First-principles data

Compound	Space group	Case	Theory	Computed surface gap [eV]
InAl3P4	P-43m	(100) surface, ending in half a plane of InAl over 2 P	r2SCAN	1.81
La5O2NS4	C2/m	(010) surface, ending in La5O2NS4 over La5O2NS4	r2SCAN	1.71
wolframite-type MnMoO4	-	(010) facet, top layer 2 O, then Mn	r2SCAN+U	1.80
BeGeP2	I-42d	(001) surface, ending in half a plane of P over BeGe	r2SCAN	0.70
tetragonal BaCu2S2	I4/mmm	(101) facet, top layer S, then Cu	r2SCAN	0.48
Sr2TiMoO6	C2/m	(100) surface, ending in 2 O over Sr2TiMoO2	r2SCAN+U	0.51
triclinic CuSb2F12	P-1	(010) facet, top layer 2 F (out of 6 F), then Sb, 4 F (out of 6 F) and Cu	r2SCAN+rVV10	1.23
Sr5Si2N6	C2/c	(110) surface, ending in N over Sr	r2SCAN	0.88
rhombohedral CrBr3	-	(0001) facet, top layer 3 Br, then 2 Cr	r2SCAN+U+rVV10	2.09
hexagonal Gd2O3	P-3m1	(10-11) surface, ending in half a plane of O over Gd	r2SCAN	3.73
spinel Y2CdS4	Fd-3m	(110) facet, top layer a half-occupied layer of Y, then S	r2SCAN+rVV10	0.83